## SrNiIr₂Ga₄ in R3̄m
r2SCAN meta-GGA results
E_above_hull: 72 meV/atom
atomisation energy per atom: 4.52 eV/atom
electronic DOS g(EF): 0.40 per eV per atom
band-structure Sommerfeld coefficient γ_band: 7.52 mJ/(mol K²)
crystallographic density Dx: 9.61 g cm⁻³
heat of formation with spin-orbit effects included: -0.505 eV/atom

## Y₈As₄P₃S in R3̄m
r2SCAN meta-GGA results
E_above_hull: 4 meV/atom
atomisation energy per atom: 5.52 eV/atom
electronic DOS g(EF): 0.14 per eV per atom
band-structure Sommerfeld coefficient γ_band: 5.1 mJ/(mol K²)
crystallographic density Dx: 5.00 g cm⁻³

## NbCo₄In in F4̄3m
r2SCAN meta-GGA results
E_above_hull: 79 meV/atom
atomisation energy per atom: 4.63 eV/atom
electronic DOS g(EF): 0.96 per eV per atom
band-structure Sommerfeld coefficient γ_band: 13.50 mJ/(mol K²)
crystallographic density Dx: 9.23 g cm⁻³

## KNa4Ag3F12 in Im-3
r2SCAN meta-GGA results
E_above_hull: 2 meV/atom
atomisation energy per atom: 3.38 eV/atom
electronic DOS g(EF): 0.76 per eV per atom
band-structure Sommerfeld coefficient γ_band: 36.0 mJ/(mol K²)
crystallographic density Dx: 4.06 g cm⁻³

## Sr₂Pd₄AuGe₃ in P4̄m2
r2SCAN meta-GGA results
E_above_hull: 51 meV/atom
atomisation energy per atom: 4.17 eV/atom
electronic DOS g(EF): 0.45 per eV per atom
band-structure Sommerfeld coefficient γ_band: 10.6 mJ/(mol K²)
crystallographic density Dx: 8.36 g cm⁻³
heat of formation with spin-orbit effects included: -0.666 eV/atom

## NdCo₃Ga₂ in P6/mmm
r2SCAN meta-GGA results
E_above_hull: 145 meV/atom
electronic DOS g(EF): 0.62 per eV per atom
band-structure Sommerfeld coefficient γ_band: 8.82 mJ/(mol K²)
crystallographic density Dx: 8.31 g cm⁻³
net magnetisation without the 4f contribution: 0.00 μB per formula unit

## Y₈Ge₃SeS₄ in R3̄m
r2SCAN meta-GGA results
E_above_hull: 20 meV/atom
atomisation energy per atom: 5.53 eV/atom
electronic DOS g(EF): 0.22 per eV per atom
band-structure Sommerfeld coefficient γ_band: 8.2 mJ/(mol K²)
crystallographic density Dx: 5.05 g cm⁻³

## Hf3Co2Cu in Cmmm
r2SCAN meta-GGA results
E_above_hull: 38 meV/atom
atomisation energy per atom: 5.70 eV/atom
electronic DOS g(EF): 0.48 per eV per atom
band-structure Sommerfeld coefficient γ_band: 6.72 mJ/(mol K²)
crystallographic density Dx: 12.25 g cm⁻³
heat of formation with spin-orbit effects included: -0.305 eV/atom

## Ba₂AgGa₄Al₃ in P4̄m2
r2SCAN meta-GGA results
E_above_hull: 35 meV/atom
atomisation energy per atom: 3.30 eV/atom
electronic DOS g(EF): 0.35 per eV per atom
band-structure Sommerfeld coefficient γ_band: 8.2 mJ/(mol K²)
crystallographic density Dx: 5.39 g cm⁻³

## Pt₆Cu₂In in P4₂/mnm
r2SCAN meta-GGA results
E_above_hull: 37 meV/atom
atomisation energy per atom: 5.17 eV/atom
electronic DOS g(EF): 0.50 per eV per atom
band-structure Sommerfeld coefficient γ_band: 10.53 mJ/(mol K²)
crystallographic density Dx: 17.42 g cm⁻³
heat of formation with spin-orbit effects included: -0.227 eV/atom

## Hf₄MoC₃N₂ in R3̄m
r2SCAN meta-GGA results
E_above_hull: 51 meV/atom
atomisation energy per atom: 7.59 eV/atom
electronic DOS g(EF): 0.22 per eV per atom
band-structure Sommerfeld coefficient γ_band: 5.2 mJ/(mol K²)
crystallographic density Dx: 12.41 g cm⁻³
heat of formation with spin-orbit effects included: -1.232 eV/atom

## Ca₂IrAu in P4/mmm
r2SCAN meta-GGA results
E_above_hull: 142 meV/atom
atomisation energy per atom: 4.21 eV/atom
electronic DOS g(EF): 0.25 per eV per atom
band-structure Sommerfeld coefficient γ_band: 2.40 mJ/(mol K²)
crystallographic density Dx: 9.11 g cm⁻³
heat of formation with spin-orbit effects included: -0.499 eV/atom